Cs2RbCaF5 (space group Immm) by DFT (r2SCAN) → energy spacing of the two uppermost valence bands 0.01 eV
Ca3MgBr8 (space group R-3m) by r²SCAN+rVV10 → energy spacing of the two uppermost valence bands 0.25 eV
C11H13BrN2O2S2 (space group P-1) by r²SCAN+rVV10 → energy spacing of the two uppermost valence bands 0.01 eV
Li3Pm2SmS6 (space group C2/m) by DFT (r2SCAN) → energy spacing of the two uppermost valence bands 0.15 eV
Cs2P3Se6 (space group P21/c) by r²SCAN+rVV10 → energy spacing of the two uppermost valence bands 0.00 eV
Tl2ZrF6 (space group P4_2/mnm) by DFT (r2SCAN) → energy spacing of the two uppermost valence bands 0.28 eV
RbGaSiO4 (space group P31c) by DFT (r2SCAN) → energy spacing of the two uppermost valence bands 0.00 eV
Sc3SbO7 (space group Cmcm) by DFT (r2SCAN) → energy spacing of the two uppermost valence bands 0.24 eV